Computed values

monoclinic Pb2Ge3Si3 in Pm
functional: r²SCAN
volume of the unit cell: 204.0 Å³
number of formula units Z: 1
volume per atom: 25.50 Å³

spinel CdFe2O4 in Fd-3m
functional: LAK
volume of the conventional unit cell (56 atoms): 681.5 Å³

trigonal Li2BiSe2Br in P-3m1
functional: GGA-PBEsol
unit-cell volume: 135.3 Å³
number of formula units Z: 1

monoclinic GeCO4 in P2
functional: SevenNet-0 (machine-learned potential)
conventional cell volume: 190.5 Å³
number of formula units Z: 3

tetragonal TaCu3 in P4/mmm
functional: SG4
unit cell volume (Z = 1): 52.13 Å³

rhombohedral Ta2NiAl3 in R-3m
functional: GGA-PBEsol
cell volume V (hexagonal axes, Z = 3): 260.6 Å³
volume per atom: 14.48 Å³

FeCo4Al3 in P4/mmm
functional: r²SCAN
volume of the unit cell: 91.12 Å³
number of atoms in the cell: 8

orthorhombic Ba5TeSe4 in Immm
functional: r2SCAN+rVV10
volume of the conventional unit cell: 749.8 Å³
number of formula units Z: 2
volume per atom: 37.49 Å³

orthorhombic HfAgAu7 in Fmm2
functional: GGA-PBEsol
unit cell volume (36 atoms): 623.2 Å³
volume per atom: 17.31 Å³

tetragonal Y5AgIn4 in P4/mmm
functional: r²SCAN
conventional cell volume: 259.5 Å³
number of atoms in the cell: 10

tetragonal Ca11CdO12 in P4/mmm
functional: r²SCAN
unit cell volume: 328.8 Å³
number of atoms in the cell: 24

rhombohedral SrNiMn2 in R3m
functional: GGA-PBEsol
remark: not the ground state
cell volume (hexagonal axes, 12 atoms): 233.8 Å³